r2SCAN+rVV10 predicts that the strontium tin selenide Sr<sub>2</sub>SnSe<sub>4</sub> [Ama2] has a unit cell volume (28 atoms) of 843.1 Å³.
DFT-LDA predicts that Al<sub>4</sub>TeSe<sub>2</sub>S [P3m1] has a unit cell volume of 195.4 Å³ and a number of formula units Z of 1.
r2SCAN meta-GGA gives RbNaNb2O6 [Pm] a unit cell volume (10 atoms) of 130.8 Å³.
r2SCAN+U+rVV10 gives the iron vanadium chloride Fe<sub>2</sub>VCl<sub>8</sub> [C2/m] a unit cell volume of 547.1 Å³ and a number of formula units Z of 2.
r2SCAN meta-GGA gives the Zr-Zn-Ga compound ZrZnGa<sub>2</sub> [P4/mmm] a unit cell volume (Z = 1) of 66.09 Å³.
r2SCAN meta-GGA predicts that the Co-Pt-Al compound CoPtAl<sub>2</sub> [Fm-3m] has a unit cell volume of 210.0 Å³ and a number of atoms in the cell of 16.
r2SCAN meta-GGA predicts that ScAlO<sub>3</sub> (scandium orthoaluminate) [Pnma] has a unit cell volume (Z = 4) of 205.6 Å³.
r2SCAN+rVV10 predicts that CaCd7Al4As4S8 [R3m] has a unit cell volume (hexagonal axes) of 1762 Å³ and a number of formula units Z of 3.
GGA-PBEsol predicts that Te<sub>2</sub>P<sub>2</sub>O<sub>9</sub> [Cc] has a unit cell volume of 687.6 Å³, a number of atoms in the cell of 52 and a volume per atom of 13.22 Å³.
r2SCAN meta-GGA gives the titanium molybdenum gallium carbide TiMo<sub>3</sub>Ga<sub>2</sub>C<sub>2</sub> [P3m1] a unit cell volume (8 atoms) of 105.8 Å³ and a volume per atom of 13.23 Å³.
r2SCAN meta-GGA predicts that the iron aluminum boride Fe<sub>3</sub>AlB<sub>4</sub> [Pmmm] has a unit cell volume (8 atoms) of 67.92 Å³.
GGA-PBEsol predicts that Nb6SnPb [Pm-3] has a unit cell volume (Z = 1) of 147.2 Å³.
r2SCAN+rVV10 predicts that the barium palladium antimonide BaPdSb [P6<sub>3</sub>/mmc] has a unit cell volume (6 atoms) of 178.1 Å³ and a volume per atom of 29.69 Å³.
GGA-PBEsol predicts that InAl3N4 [Pmm2] has a unit cell volume of 92.48 Å³ and a number of atoms in the cell of 8.
r2SCAN meta-GGA predicts that the zirconium molybdenum germanide ZrMoGe<sub>4</sub> [Cmmm] has a unit cell volume (12 atoms) of 198.5 Å³.
SevenNet-0 (machine-learned potential) gives NiGe<sub>2</sub> (nickel digermanide) [Cmce] a unit cell volume of 367.0 Å³ and a number of atoms in the cell of 24.
r2SCAN+rVV10 predicts that the barium phosphide Ba<sub>3</sub>P<sub>14</sub> [P2<sub>1</sub>/c] has a unit cell volume (Z = 2) of 850.7 Å³.
PET-OMat-S (machine-learned potential) gives the gallium aluminum oxide GaAlO<sub>3</sub> [R-3] a unit cell volume (hexagonal axes) of 282.3 Å³, a number of formula units Z of 6 and a volume per atom of 9.411 Å³.
revPBE gives GdRu2 [P63/mmc] a unit cell volume (12 atoms) of 220.3 Å³.
PET-OMAD-S (machine-learned potential) predicts that Pt5Ag [P4/mmm] has a unit cell volume (Z = 1) of 91.39 Å³.
r2SCAN+rVV10 gives Cs4N2Br3 [C2/c] a unit cell volume of 1463 Å³ and a number of formula units Z of 4.
MACE-MPA-0 (machine-learned potential) gives MgCdZn<sub>2</sub>Ge<sub>2</sub>O<sub>8</sub> [Imm2] a unit cell volume of 324.0 Å³ and a number of formula units Z of 2.
PET-OMat-S (machine-learned potential) gives purple plague (gold dialuminide) [Fm-3m] a unit cell volume (Z = 4) of 221.4 Å³.
r2SCAN+rVV10 gives ordered Hg<sub>0.25</sub>Cd<sub>0.75</sub>Cl<sub>2</sub> [R-3m] a unit cell volume (hexagonal axes) of 895.0 Å³, a number of atoms in the cell of 36 and a volume per atom of 24.86 Å³.
r2SCAN-L predicts that Ca2I3Br [P-3m1] has a unit cell volume of 211.8 Å³ and a number of formula units Z of 1.
rSCAN predicts that the Ta-Mn-Co-Al compound TaMnCoAl [F-43m] has a unit cell volume (16 atoms) of 204.8 Å³.
GAM predicts that Cr3Ir [Pm-3n] has a unit cell volume (8 atoms) of 98.77 Å³.
MACE-MPA-0 (machine-learned potential) gives RbGdIn2I6 [R3] a unit cell volume (hexagonal axes) of 1529 Å³ and a number of atoms in the cell of 30.
r2SCAN+rVV10 predicts that Co5RhTe12 [C2/m] has a unit cell volume (Z = 2) of 839.9 Å³.
HSE06 hybrid DFT predicts that chalcopyrite copper aluminium disulphide [I-42d] has a unit cell volume (Z = 4) of 298.9 Å³.
DFT-LDA predicts that NaNGeO [R3m] has a unit cell volume (hexagonal axes) of 194.3 Å³ and a number of atoms in the cell of 12.
PET-MAD-S 1.6 (machine-learned potential) gives the mercury zinc telluride Hg<sub>2</sub>ZnTe<sub>3</sub> [Imm2] a unit cell volume of 395.4 Å³ and a number of formula units Z of 2.